Computed values

Task: estimate the r²SCAN result for monoclinic Y$_{4}$ScS$_{7}$ in #8.
Answer: elastic tensor component C$_{46}$ 0.7 GPa

Task: estimate the r²SCAN result for monoclinic La$_{4}$Ir$_{3}$ in #12.
Answer: elastic tensor component C$_{44}$ 20.4 GPa, elastic tensor component C$_{55}$ 14.0 GPa, elastic tensor component C$_{66}$ 23.3 GPa, elastic tensor component C$_{15}$ -7.1 GPa, elastic tensor component C$_{25}$ -2.1 GPa and elastic tensor component C$_{35}$ -1.1 GPa

Task: estimate the r²SCAN result for triclinic NaCuZr$_{2}$F$_{11}$ in #2.
Answer: elastic tensor component C$_{44}$ 32.9 GPa, elastic tensor component C$_{55}$ 39.7 GPa, elastic tensor component C$_{66}$ 48.0 GPa, elastic tensor component C$_{14}$ -4.0 GPa, elastic tensor component C$_{15}$ -2.8 GPa and elastic tensor component C$_{16}$ -5.0 GPa

Task: estimate the r²SCAN result for monoclinic Ca$_{4}$Cu in #12.
Answer: elastic tensor component C$_{11}$ 30.0 GPa, elastic tensor component C$_{12}$ 7.6 GPa, elastic tensor component C$_{13}$ 22.0 GPa, elastic tensor component C$_{22}$ 42.2 GPa, elastic tensor component C$_{23}$ 14.4 GPa and elastic tensor component C$_{33}$ 28.2 GPa

Q: What does r²SCAN give for orthorhombic Mg$_{6}$Sn$_{2}$Si in #71?
A: The elastic tensor component C$_{44}$ is 43.0 GPa, the elastic tensor component C$_{55}$ is 36.1 GPa and the elastic tensor component C$_{66}$ is 41.3 GPa.

Q: What does r²SCAN give for perovskite SrTaO$_{2}$N in #140?
A: The elastic tensor component C$_{11}$ is 327 GPa, the elastic tensor component C$_{12}$ is 100 GPa, the elastic tensor component C$_{13}$ is 115 GPa, the elastic tensor component C$_{33}$ is 482 GPa, the elastic tensor component C$_{44}$ is 128 GPa and the elastic tensor component C$_{66}$ is 144 GPa.

Q: What does r2SCAN+rVV10 give for trigonal Ga$_{2}$CrTe$_{4}$ in #164?
A: The elastic tensor component C$_{11}$ is 66.0 GPa, the elastic tensor component C$_{12}$ is 30.1 GPa, the elastic tensor component C$_{13}$ is 14.2 GPa, the elastic tensor component C$_{33}$ is 49.5 GPa and the elastic tensor component C$_{14}$ is 4.4 GPa.

Task: estimate the r2SCAN+rVV10 result for orthorhombic SnCO$_{3}$ in #62 (remark: elastically unstable).
Answer: elastic tensor component C$_{44}$ -3.9 GPa, elastic tensor component C$_{55}$ 11.2 GPa and elastic tensor component C$_{66}$ 0.4 GPa

Task: estimate the r²SCAN result for monoclinic Ca$_{2}$Hf$_{3}$S$_{8}$ in #12.
Answer: elastic tensor component C$_{11}$ 96.2 GPa, elastic tensor component C$_{12}$ 28.9 GPa, elastic tensor component C$_{13}$ 43.2 GPa, elastic tensor component C$_{22}$ 104 GPa, elastic tensor component C$_{23}$ 47.1 GPa and elastic tensor component C$_{33}$ 104 GPa

Task: estimate the r²SCAN result for monoclinic Ti$_{6}$VAl$_{5}$ in #10.
Answer: elastic tensor component C$_{46}$ 37.5 GPa

Q: What does r²SCAN give for Ce2Te4O11Cl2 in P-1?
A: The elastic tensor component C$_{44}$ is 14.0 GPa, the elastic tensor component C$_{55}$ is 22.4 GPa, the elastic tensor component C$_{66}$ is 19.4 GPa, the elastic tensor component C$_{14}$ is 3.5 GPa, the elastic tensor component C$_{15}$ is 4.6 GPa and the elastic tensor component C$_{16}$ is -12.5 GPa.

Task: estimate the r²SCAN result for orthorhombic NiPdB in #43.
Answer: elastic tensor component C$_{44}$ 28.9 GPa, elastic tensor component C$_{55}$ 100 GPa and elastic tensor component C$_{66}$ 63.2 GPa

Q: What does r2SCAN+U and HSE06 give for monoclinic NaLaCoWO$_{6}$ in #4?
A: The elastic tensor component C$_{11}$ is 228 GPa, the elastic tensor component C$_{12}$ is 95.5 GPa, the elastic tensor component C$_{13}$ is 108 GPa, the elastic tensor component C$_{22}$ is 218 GPa, the elastic tensor component C$_{23}$ is 98.6 GPa and the elastic tensor component C$_{33}$ is 208 GPa.

Task: estimate the r²SCAN result for orthorhombic Sr$_{2}$YMnS$_{5}$ in #36.
Answer: elastic tensor component C$_{11}$ 111 GPa, elastic tensor component C$_{12}$ 31.7 GPa, elastic tensor component C$_{13}$ 34.7 GPa, elastic tensor component C$_{22}$ 60.0 GPa, elastic tensor component C$_{23}$ 37.1 GPa and elastic tensor component C$_{33}$ 67.2 GPa

Q: What does r²SCAN give for orthorhombic Zr$_{3}$Pd$_{3}$In$_{2}$Al in #38?
A: The elastic tensor component C$_{11}$ is 160 GPa, the elastic tensor component C$_{12}$ is 105 GPa, the elastic tensor component C$_{13}$ is 121 GPa, the elastic tensor component C$_{22}$ is 222 GPa, the elastic tensor component C$_{23}$ is 89.4 GPa and the elastic tensor component C$_{33}$ is 211 GPa.

Q: What does r²SCAN give for NaScSi$_{2}$O$_{6}$ pyroxene?
A: The elastic tensor component C$_{11}$ is 183 GPa, the elastic tensor component C$_{12}$ is 82.3 GPa, the elastic tensor component C$_{13}$ is 50.4 GPa, the elastic tensor component C$_{22}$ is 176 GPa, the elastic tensor component C$_{23}$ is 65.9 GPa and the elastic tensor component C$_{33}$ is 271 GPa.